First-principles data

With HSE06, we obtain for RbAg<sub>2</sub>AsO<sub>4</sub> (space group I-42m) a net magnetic moment of 0.00 μB/atom. Calculations on Na<sub>2</sub>VO<sub>2</sub>N (space group Pna2<sub>1</sub>) with r2SCAN+rVV10 yield a net magnetic moment of 0.00 μB/atom. With r2SCAN+rVV10, we obtain for NaTl<sub>2</sub>YCl<sub>6</sub> (space group I4/m) a net magnetic moment of 0.00 μB/atom. Calculations on HfBrCl4 (space group P-1) with optB86b-vdW yield a net magnetic moment of 0.00 μB/atom. With r2SCAN, we obtain for Li<sub>3</sub>U<sub>4</sub>O<sub>12</sub> (space group R3) (remark: the magnetic order is undecided) a net magnetic moment of 0.05 μB/atom. With r2SCAN, we obtain for ordered YMg<sub>0.5</sub>Zn<sub>1.5</sub> (space group R-3m) a net magnetic moment of 0.00 μB/atom. With r2SCAN, we obtain for Mg<sub>2</sub>AuGa<sub>3</sub> (space group P6<sub>3</sub>/mmc) a net magnetic moment of 0.00 μB/atom. With r2SCAN, we obtain for Ti<sub>2</sub>Pb<sub>2</sub>O (space group P-3m1) a net magnetic moment of 0.00 μB/atom. With r2SCAN+rVV10, we obtain for RbAgO<sub>2</sub> (space group Pmmm) a net magnetic moment of 0.00 μB/atom. Calculations on Ag<sub>2</sub>Se (space group C2/c) with r2SCAN yield a net magnetic moment of 0.00 μB/atom. With r2SCAN, we obtain for CsInTe2 (space group I-42d) a net magnetic moment of 0.00 μB/atom. With PBE, we obtain for Fe<sub>4</sub>Co<sub>3</sub>Al (space group R-3m) a net magnetic moment of 1.74 μB/atom. With HSE06, we obtain for NaAlSiS4 (space group I-4) a net magnetic moment of 0.00 μB/atom. With r2SCAN+U+rVV10, we obtain for CrTiCl<sub>4</sub> (space group C2/c) a net magnetic moment of 0.00 μB/atom. Calculations on Na3CrF6 (space group P21/c) with r2SCAN+U (remark: the magnetic order is undecided) yield a net magnetic moment of 0.30 μB/atom. With r2SCAN, we obtain for ThTc2Ge2 (space group I4/mmm) (remark: the magnetic order is undecided) a net magnetic moment of 0.00 μB/atom. Calculations on Cs<sub>3</sub>CuTiS<sub>4</sub> (space group P2/c) with r2SCAN yield a net magnetic moment of 0.00 μB/atom. With PBEsol, we obtain for CaMg<sub>2</sub>PdAg<sub>2</sub> (space group P-3m1) a net magnetic moment of 0.00 μB/atom. With r2SCAN, we obtain for EuScAl<sub>2</sub>O<sub>6</sub> (space group Pmc2<sub>1</sub>) a net magnetic moment of 0.60 μB/atom. With r2SCAN, we obtain for LaNiAsO<sub>6</sub> (space group P312) a net magnetic moment of 0.00 μB/atom. With r2SCAN+rVV10, we obtain for Cs<sub>3</sub>Si<sub>5</sub>H (space group P6<sub>3</sub>/mmc) a net magnetic moment of 0.00 μB/atom. Calculations on CaMgCd4 (space group F-43m) with PBEsol yield a net magnetic moment of 0.00 μB/atom. With r2SCAN+rVV10, we obtain for Rb<sub>2</sub>TeI<sub>2</sub>Cl<sub>4</sub> (space group C2/m) a net magnetic moment of 0.00 μB/atom. With r2SCAN, we obtain for Sr<sub>2</sub>SiO<sub>4</sub> (space group I4/mmm) a net magnetic moment of 0.00 μB/atom. With HSE06, we obtain for CaMnO2 (space group I41/amd) a net magnetic moment of 0.00 μB/atom. With PBE, we obtain for Mn<sub>2</sub>RhPt<sub>2</sub> (space group I4mm) a net magnetic moment of 0.00 μB/atom. Calculations on ZrNbNi<sub>4</sub>Si<sub>4</sub> (space group P4/mmm) with r2SCAN yield a net magnetic moment of 0.00 μB/atom. Calculations on Rh<sub>3</sub>Pb<sub>2</sub>Sn (space group P6/mmm) with r2SCAN yield a net magnetic moment of 0.00 μB/atom. With r2SCAN, we obtain for UOsAl (space group Cmcm) a net magnetic moment of 0.57 μB/atom. Calculations on EuPd (space group Cmcm) with r2SCAN yield a net magnetic moment of 3.48 μB/atom. Calculations on CsTl<sub>2</sub>CuF<sub>5</sub> (space group P4/mbm) with r2SCAN (remark: the magnetic order is undecided) yield a net magnetic moment of 0.11 μB/atom. Calculations on ScZn<sub>10</sub>Al<sub>2</sub> (space group Immm) with r2SCAN+rVV10 yield a net magnetic moment of 0.00 μB/atom.